Compound	Space group	Method	Result
CsAgCu2I4	I222	r2SCAN+rVV10	electron effective mass along a 0.30 m_0; b-axis electron effective mass 0.50 m_0; electron effective mass along the c axis 0.56 m_0
GdPS	Pnma	r²SCAN	electron effective mass along a 0.16 m_0; b-axis electron effective mass 0.67 m_0; electron effective mass along the c axis 14 m_0
RaPbSe2	Pmm2	r2SCAN+rVV10	electron effective mass along the c axis 0.25 m_0; electron effective mass along a 0.32 m_0; b-axis electron effective mass 0.92 m_0
V2O2(CN2)	P-3m1	r²SCAN	electron effective mass in the ab plane 2.7 m_0; electron effective mass along the c axis 4.9 m_0
RaCuO2	Cmcm	r²SCAN	electron effective mass along the c axis 0.94 m_0; b-axis electron effective mass 23 m_0